DFT results

According to r2SCAN meta-GGA, BaEuNaO9Si3 (#19) has an energy above the ground-state hull of 0.0 meV/atom, a cohesive energy of 6.07 eV/atom and a ρ of 4.42 g/cc.
At the r²SCAN + SOC level, CoFe14Ga (#65) shows an orbital moment μL of Co for spins parallel to the c axis of 0.065 μ_B and a m_orb(Co) for M ∥ b of 0.063 μ_B.
At the HSE06 hybrid DFT level, Cs2VTe3 (Cmcm) shows a calculated energy gap of 0.72 eV.
According to optB88-vdW, the point defect Te(i)⁰ in Cd3Hg2Te6Zn (#6) (24 atoms per supercell, pure elements as reference) (remark: doubtful: it includes the strain energy of another functional's geometry) has a defect formation energy of 1.49 eV.
According to r²SCAN+rVV10 with HSE06 band edges, the TiTe2/1L BiOI contact (remark: this method failed a lab check: a barrier's change between two contacts, against spectra) has a hole Schottky barrier of 1.84 eV.
According to r²SCAN-L, B2CdO4 (#66) has a median photon energy hν for optical transitions of 12.15 eV.
At the r²SCANh, of the electrons alone, at long wavelengths level, PbTi3O7 (P21/m) shows a birefringence of 0.079 and a refraction index of 2.357.
According to HSE06 hybrid DFT, I2KTl (#160) has a lowest optical phonon frequency at Γ (imaginary shown as negative) of 35.52 cm^-1.
According to r²SCAN+rVV10, C10H13NO (#4) has a principal EFG component Vzz at the O site of -14.3 ×10²¹ V/m², an electric field gradient asymmetry η at the oxygen nucleus of 0.44, a magnitude of e²qQ/h at the O site of 8.82 MHz, a highest ν_NQR(O) of 2.56 MHz, a principal EFG component Vzz at the N site of -6.92 ×10²¹ V/m² and an electric field gradient asymmetry η at the nitrogen nucleus of 0.28.
At the r2SCAN meta-GGA level, Ba2O32Ta15 (#148) (at T = 600 K) (remark: metallic, and in good metals electrons carry most of the heat; the lattice part leaves out scattering by electrons, so may be too high) shows a κL along a in a single 100 nm grain of 1.4 W m-1 K-1, a single-grain lattice thermal conductivity κl (b axis, 100 nm grain) of 1.4 W m-1 K-1 and a lattice thermal conductivity κL of an individual 100 nm crystallite along the c axis of 1.1 W m-1 K-1.
At the r2SCAN meta-GGA level, the O 1s core level of Bi2O2S (Pnnm) (reference: IrO2, in space group 136) shows an EB measured from E_VBM of 528.66 eV, a core-electron binding energy shift (ΔCEBE) of -1.34 eV, a core-level shift excluding final-state screening of -1.82 eV and a screening contribution to the core-level shift of 0.48 eV.
According to r2SCAN meta-GGA, LaMgNi2Zn2 (#164) has a formation energy from the elements of -0.28 eV/atom.
According to r2SCAN meta-GGA, AgCu2TeS (P21/m) has a volume per atom of 19.2 Å3/atom.
According to r²SCAN with HSE06's shift, a-Si0.72Y0.28O1.594N0.177 (remark: a learned potential made the glass) has a calculated Tauc gap energy ET of 5.777 eV and a real part of the refractive index at 633 nm of 1.701.
At the DFT (PBEsol) level, FePbRuZr (#216) (remark: without LO-TO splitting) shows an ω_max(Γ) of 208 cm^-1.
At the r2SCAN meta-GGA level, Mg3Zn8Ga (R3m) shows a reflectance at 450 nm of 84 %, a reflectance at 550 nm of 83 %, a reflectance at 633 nm of 82 % and a reflectance at 650 nm of 82 %.
At the r²SCAN+rVV10 level, CaSn(H2PO2)6 (R-3) shows a per-atom electron population of the occupied P(3p) states of 1.9, a VBM-referenced center of mass of the occupied P 3p partial DOS of -4.85 eV, a per-atom electron population of the occupied O(2p) states of 5.0 and a VBM-referenced center of mass of the occupied O 2p partial DOS of -2.40 eV.
At the r2SCAN meta-GGA level, GaGd3O (#221) shows a calculated energy gap of 0.00 eV.
At the r²SCAN+U level, cubic B7IMn3O13 boracite shows a bulk elastic modulus of 159 GPa.
According to r²SCAN+U, AmVSi2O7 (C2) has a hole mass along an axis tilted 24° from [101] of 6.8 mₑ, a hole effective mass along [010] of 9.9 mₑ and a hole mass along an axis tilted 3° from [10−1] of 12 mₑ.
At the r²SCAN with HSE06 band edges level, the point defect N(O) in Al4O15Sc2Sr6 (#5) (4c site (0.24, 0.3, 0.23), most favorable growth conditions for this defect) shows a defect formation energy at the valence band maximum (q = 0) of 2.11 eV and a defect formation energy at the valence band maximum (q = -1) of 4.53 eV.
At the r2SCAN meta-GGA level, CaO11P4 (#14) shows an energy above the ground-state hull of 0.0 meV/atom, a cohesive energy of 5.41 eV/atom and a ρ of 2.32 g/cc.
According to DFT (PBEsol), NaAgAlF6 (C2) has a lowest optical phonon frequency at Γ (imaginary shown as negative) of 57.36 cm^-1.
According to r2SCAN meta-GGA, Mg8Au2Ga3 (Cmmm) has a per-atom electron population of the occupied Au(5d) states of 9.8, a band center ε_5d − EF of occupied Au states of -5.27 eV, a per-atom electron population of the occupied Ga(4s) states of 1.6, a band center ε_4s − EF of occupied Ga states of -6.07 eV, a per-atom electron population of the occupied Ga(4p) states of 3.3 and a band center ε_4p − EF of occupied Ga states of -2.42 eV.
At the r2SCAN meta-GGA level, the (31-42) B6O18RhSr6Y surface (#148) (terminated by Sr (out of Sr2BO), with O, a half-occupied layer of O, a half-occupied layer of O, SrBO (out of Sr2BO) and SrB2O3 beneath) shows a filled surface-state level above Ev of 0.63 eV, an onset of empty surface states below the bulk CB edge of 0.85 eV and an azimuthally averaged tensile surface stress of 0.0 N/m.
At the r²SCAN+U level, Cl8K2NpSn (#10) shows a magnetisation μ0M of 0.086 T.
At the r²SCAN with HSE06 band edges level, the point defect Ga(Be) in wurtzite BeSe shows an emission linewidth at 300 K for hole capture by the 0 charge state of 0.42 eV.
At the DFT (PBEsol) level, Ru2Sn3Ti3 (#189) shows a mean density of states in a window of roughly ±0.4 eV centred on EF of 0.587 states/eV per atom.
At the r2SCAN meta-GGA level, the (110) B2Mo2Ru surface (#58) shows an E_surf of 3.03 J m-2.
At the r2SCAN meta-GGA level, the (001) AgInO7P2 surface (#14) (terminated by a half-occupied layer of O, with a half-occupied layer of O, P, P, O, O, a half-occupied layer of O, a half-occupied layer of O, O, Ag, 2 In, Ag, O, 2 O, 2 O, O, O, P, P, P, P, O, O, 2 O, 2 O and O beneath) shows an E_surf of 1.06 J m-2.
At the r²SCAN + SOC level, conduction electrons in H7O9P3Rb2 (#2) shows a maximum PF/τ at 300 K of 5.6 ×10¹⁰ W/(m K² s), a maximum PF/τ at 600 K of 8.2 ×10¹⁰ W/(m K² s) and a maximum PF/τ at 900 K of 8.3 ×10¹⁰ W/(m K² s).
According to r²SCAN+rVV10, a BaTi2O5(001)/CaCd2P2(10-11) stack has a W_sep of 0.69 J m-2, a shortest distance across the interface of 2.30 angstrom and an interfacial dipole of -1.57 eV.